Calculated properties

[HSE] SnSrAg2Se4 [I222]: total spin moment = 0.00 μB per formula unit